| Formula | Space group | Case | Method | Lowest optical phonon at the zone centre (negative if imaginary) [cm⁻¹] |
|---|---|---|---|---|
| CaZn₃Se₄ | Pm | - | PBEsol | 23.82 |
| InGaS2 | R3m | +1% uniaxial strain along [0001], other dimensions held | PET-OMat-S+D3(BJ) (machine-learned potential) | 22.39 |
| white tin (Sn) | - | uniaxially strained by -3.6% along [100] | optB86b-vdW | 32.33 |
| Ruddlesden-Popper Ba2SnO4 | I4/mmm | +4.5% shear strain between [001] and [100] | PBEsol | 86.31 |